Simulation summary

r2SCAN meta-GGA predicts that MgTiPd2Bi2 (No. 122) has an energy above the hull (EAH) of 0.0 meV per atom, a cohesive energy of the solid of 3.68 eV atom⁻¹, a mass density of 9.00 g/cm3 and a heat of formation with spin-orbit effects included of -0.442 eV atom⁻¹. r2SCAN meta-GGA predicts that Rb3La2InO6 (No. 12) has an energy above the hull (EAH) of 52 meV per atom, a cohesive energy of the solid of 4.87 eV atom⁻¹ and a mass density of 5.63 g/cm3. r2SCAN meta-GGA predicts that NaCa2TcH6 (No. 225) has an energy above the hull (EAH) of 0.0 meV per atom, a cohesive energy of the solid of 3.08 eV atom⁻¹ and a mass density of 3.20 g/cm3. r²SCAN+rVV10 predicts that LaAtBr2 (P21/m) has an energy above the hull (EAH) of 1 meV per atom, a mass density of 6.21 g/cm3 and a heat of formation with spin-orbit effects included of -1.979 eV atom⁻¹. r²SCAN+rVV10 predicts that TlBeGaCl4 (P21/m) has an energy above the hull (EAH) of 52 meV per atom, a cohesive energy of the solid of 3.41 eV atom⁻¹, a mass density of 4.12 g/cm3 and a heat of formation with spin-orbit effects included of -1.303 eV atom⁻¹.